Simulation summary

r²SCAN predicts that Pt16B15N10 in P-4 (no spin) has a volume of 10 Å³ per atom. r²SCAN gives a CuBe2(1 0 0) slab in Fd-3m a surface energy of 2.7 J/m². r²SCAN gives Ti6Ga2O in Fm-3m a density of 5.528 g/cm³, a mean distance to the nearest neighbour of 2.275 Å, a lattice constant a of 8.102 Å and a mean distance from the Ga site to its 12 nearest neighbours of 2.866 Å. MS0 predicts that SiCl2F3I in Cmce (remark: doubtful: it includes the strain energy of another functional's geometry) has a formation energy of -1.7 eV per atom. HSE gives a neutral V-on-Co antisite in VCoGe in F-43m (24-atom cell, from the pure elements) (remark: doubtful: it includes the strain energy of another functional's geometry) a formation energy of 2.8 eV. r²SCAN predicts that Ti2RhAu in P4/mmm has an elastic constant (C11) of 264 GPa, an elastic constant (C12) of 96.9 GPa, an elastic constant (C13) of 148 GPa, an elastic constant (C33) of 232 GPa, an elastic constant (C44) of 68.1 GPa and an elastic constant (C66) of 44.5 GPa. r²SCAN+rVV10 gives C12H16N2NiO8 in P-1 a quadrupole coupling size (Ni) of 18.8 MHz and a highest NQR line (Ni) of 9.56 MHz. r²SCAN predicts that Nb14WAu in Cmmm has a states at the Fermi level per eV per atom of its element (Nb 4d) of 0.84, a states at the Fermi level per eV per atom of its element (W 5d) of 0.43 and a states at the Fermi level per eV per atom of its element (Au 5d) of 0.17. HSE06+BSE gives AsOF in P21 (-1% biaxial strain in the (010) plane) a binding energy of the lowest direct exciton of 1.145 eV, an energy of the lowest bright exciton of 4.449 eV and a refractive index at 589 nm with excitons of 1.973. GGA-PBEsol gives HfScSi in Ima2 a bulk modulus of 114 GPa. r²SCAN gives Ti2CoIr2PdAl2 in P-4m2 a sizes of spin moments (with spin-orbit coupling, Co) of 1.60 μB. r²SCAN predicts that ZrCu4Zn4 in I4/mmm has an absorption of a small sphere in water (400 to 700 nm) of 15 μm²/μm³ and an absorption of a small sphere in water (700 to 1350 nm) of 4.0 μm²/μm³.